Calculated properties

Within r2SCAN with HSE06 band edges, Ag vacancy in AgCu2PS4 (space group Pmn21) (in the growth that favours it most) is found to have a ΔH_f (E_F = E_VBM + E_g/2) of -0.60 eV.
Within r2SCAN+U, Ca2MnO4 (space group I41/acd) (remark: without LO-TO splitting) is found to have a highest phonon wavenumber at q = 0 (without LO–TO splitting) of 838 cm⁻¹.
Within r2SCAN, tetragonal AsGaNi₆ (space group P4/mmm, no. 123) is found to have a reflectance (λ = 450 nm) of 60 %, a reflectance (λ = 550 nm) of 67 %, a reflectance (λ = 633 nm) of 71 % and a reflectance (λ = 650 nm) of 71 %.
Within r2SCAN, Sb incorporated on the Zn sublattice (SbZn) in wurtzite-stannite Ag₂GeS₄Zn (1 of 4 replaced) is found to have a cell parameter a of 7.791 Å, a unit cell dimension b of 6.930 Å, a c-axis lattice parameter of 6.514 Å, an average nearest-neighbor distance at the 4-coordinate dopant site of 2.721 Å and a volume change per atom of 2.402 %.
Within HSE06, as a correction to r2SCAN+rVV10, the tetragonal AgAlHg₂Te₄(110) surface (space group I-42m, no. 121) (against: water) is found to have a surface HSE06-calculated ionization energy (IE) of 5.51 eV and a surface EA (HSE06) of 4.54 eV.
Within r2SCAN+U, monoclinic CaF₆Na₂Ni (space group P2₁/c, no. 14) is found to have a hull distance of 42 meV atom⁻¹ and a volumetric mass density of 3.39 g cm⁻³.
cubic MoV₂W (space group Fm-3m, no. 225) (substrate: MgO(001)) was studied in r2SCAN, where its misfit strain for the best simple lattice match to MgO(001) equals 2.9 %, its ε_misfit on MgO(001) (best match with symmetry retained) equals 2.9 %, its misfit strain for the best simple symmetry-preserving match to MgO(001) equals 2.9 % and its MCIA on MgO(001) (mismatch ≤ 2%) equals 150 Å².
AgGaTeS (space group Pna21) was studied in r2SCAN, where its K_0 equals 54 GPa.
rhombohedral Cl₈RbTlV₂ (space group R-3, no. 148) was studied in HSE06, where its theoretical E_g^dir equals 3.42 eV and its theoretical band gap including spin-orbit coupling equals 3.38 eV.
rhombohedral CdHg₃Se₃Te (space group R3m, no. 160) was studied in r2SCAN, where its mean atomic volume equals 31 Å³/atom.
MgZn4SeTe4 (space group R3m) was studied in r2SCAN, where its volumetric mass density equals 5.125 g cm⁻³, its ⟨d_NN⟩ equals 2.606 Å, its cell parameter a equals 4.304 Å, its c-axis lattice parameter equals 53.03 Å and its ⟨d⟩ from the Zn site to its 4 NNs equals 2.619 Å.
Within r2SCAN+rVV10, Bi3InTe4 (space group Pm) is found to have a Bi 6s electron count per atom (filled states) of 1.9, a barycentre of the filled part of the Bi 6s band referenced to the Fermi energy of -11.02 eV, a Bi 6p electron count per atom (filled states) of 2.8, a barycentre of the filled part of the Bi 6p band referenced to the Fermi energy of -3.22 eV, an In 5s electron count per atom (filled states) of 1.2 and a barycentre of the filled part of the In 5s band referenced to the Fermi energy of -6.11 eV.
orthorhombic AuCa₂Ge₃ (space group Fmmm, no. 69) was studied in r2SCAN, where its plasma frequency equals 2.03 eV, its rms band velocity at the Fermi level equals 5.32 ×10⁵ m/s, its product of resistivity and mean free path equals 65.1 ×10⁻¹⁶ Ω m², its lowest plasma frequency ω_p equals 1.67 eV, its largest intraband plasma frequency equals 2.32 eV and its resistivity × MFP along the best axis equals 51.3 ×10⁻¹⁶ Ω m².
Sc4C3 (space group I-43d) was studied in r2SCAN, where its single-axis rms displacement u_rms (Sc, 0 K) equals 0.041 Å and its single-axis rms displacement u_rms (C, 0 K) equals 0.061 Å.
Within r2SCAN+rVV10, Al2SbP (space group I-42d) is found to have a hull distance of 36 meV atom⁻¹, an E_coh of 3.90 eV/atom, a volumetric mass density of 3.52 g cm⁻³ and a formation energy per atom including spin-orbit coupling of -0.446 eV/atom.
Within r2SCAN+rVV10 with HSE06 band edges, a Mg vacancy (VMg) in tetragonal Mg₄SSe₂Te (space group P-4m2, no. 115) (Wyckoff position 2g (0, 0.5, 0.15)) is found to have a ZPL energy for electron capture by the -1 charge state of 0.76 eV, a Franck-Condon shift d_FC for capture of an electron by a center of charge -1 of 0.37 eV, an average phonon energy for electron capture in charge state -1 of 32 meV, a Huang–Rhys factor (lower bound) for electron capture in the -1 charge state of 11.3, a classical electron capture barrier ΔE_b (initial charge -1) of 0.10 eV and an emission peak energy for radiative electron capture in charge state -1 of 0.39 eV.
orthorhombic B₄CaHfRu₆ (space group Pmmm, no. 47) was studied in r2SCAN, where its reflectance (λ = 450 nm) equals 44 %, its reflectance (λ = 550 nm) equals 44 %, its reflectance (λ = 633 nm) equals 53 % and its reflectance (λ = 650 nm) equals 53 %.
Within r2SCAN+rVV10, monoclinic Cl₅CsPa (space group C2/c, no. 15) (remark: has imaginary modes) is found to have a largest imaginary phonon frequency of -15 cm⁻¹, a highest phonon frequency ω_max of 331 cm⁻¹ and a highest zone-center longitudinal optical phonon frequency of 331 cm⁻¹.
Within r2SCAN, tetragonal O₄SiZn₂ (space group I-42m, no. 121) is found to have a longitudinal e_max of 0.54 C/m², a piezoelectric coefficient d_33 maximized over crystal orientation of 5.2 pC/N, a largest shear piezoelectric strain coefficient of 11.9 pC/N, an unsigned hydrostatic piezo coefficient d_h of 0.0 pC/N, a piezoelectric voltage constant g_33 maximized over crystal orientation of 84.0 mV m/N and a largest squared electromechanical coupling coefficient for thickness vibration of 2.7 %.
tetragonal CdMgS₄Zn₂ (space group I-42m, no. 121) was studied in r2SCAN, where its min. optical phonon freq. at Γ (imag. as negative) equals 76.56 cm⁻¹, its isotropic average of the lattice thermal conductivity tensor at room temperature equals 11.34 W/(m·K), its κ_L perpendicular to c at room temperature equals 11.55 W/(m·K), its κ_L along the c axis at room temperature equals 10.91 W/(m·K) and its lattice thermal conductivity (κ_xx + κ_yy + κ_zz)/3 at room temperature with one isotope per element equals 11.78 W/(m·K).
orthorhombic Pd₂Rh₃V₃ (space group Pmmm, no. 47) was studied in r2SCAN, where its (ρλ)_max (worst transport axis) equals 17.3 ×10⁻¹⁶ Ω m².
La3FeO6 (space group Cmc21) was studied in r2SCAN+U, where its mean Bader effective charge Q_B of La equals 2.14 e, its mean Bader effective charge Q_B of Fe equals 1.73 e and its mean Bader effective charge Q_B of O equals -1.36 e.
Within r2SCAN, Ti2PdCu3Al2 (space group P-4m2) is found to have a N(E_F) of 0.30 per eV per atom.
Within r2SCAN, tetragonal LaPd₂Zn₂ (space group I4/mmm, no. 139) is found to have an absorption cross section per particle volume (C_abs/V) for a small sphere immersed in water, 400 to 700 nm of 22 μm²/μm³ and an absorption cross section per particle volume (C_abs/V) for a small sphere immersed in water, 700 to 1350 nm of 4.9 μm²/μm³.
Within r2SCAN+rVV10 shifted to the HSE06 gap, orthorhombic Li₃S₂Se₂V (space group Cmm2, no. 35) is found to have a refractive index for 589 nm light polarised parallel to the a-axis of 2.34, an index of refraction for b-polarized light (589 nm) of 2.18 and a c-axis refractive index at 589 nm of 2.25.
L21 GaNi₂Ta was studied in r2SCAN, where its D(E_F) with spin-orbit interaction equals 0.49 per eV per atom.
Within r2SCAN+rVV10, rhombohedral PbS₈Zr₄ (space group R-3m, no. 166) is found to have a closest Zr–S contact distance of 2.56 Å and a closest Pb–S contact distance of 2.89 Å.
cubic EuHgKSb (space group F-43m, no. 216) was studied in r2SCAN+rVV10, where its enthalpy of formation equals -0.7 eV/atom.
trigonal CdO₆SnTe (space group P312, no. 149) was studied in MACE-MPA-0 (machine-learned potential) (remark: without LO-TO splitting), where its highest phonon wavenumber at q = 0 (without LO–TO splitting) equals 641 cm⁻¹.
cubic AuCuPdSc (space group F-43m, no. 216) was studied in r2SCAN, where its Sc-3d N(E_F) per eV per Sc atom equals 0.72, its Pd-4d N(E_F) per eV per Pd atom equals 0.16, its Cu-3d N(E_F) per eV per Cu atom equals 0.082 and its Au-5d N(E_F) per eV per Au atom equals 0.077.
Within r2SCAN, triclinic Cs₄NNaPbS₃ (space group P-1, no. 2) is found to have an enthalpy of formation of -1.0 eV/atom.
ScNbPd2Sn2 (space group Pmn21) was studied in r2SCAN, where its phonon free energy at 50 K equals 30 meV atom⁻¹, its phonon free energy at 100 K equals 26 meV atom⁻¹, its phonon free energy at 200 K equals 7 meV atom⁻¹, its phonon free energy at 298 K equals -22 meV atom⁻¹, its phonon free energy at 600 K equals -156 meV atom⁻¹ and its phonon free energy at 1000 K equals -394 meV atom⁻¹.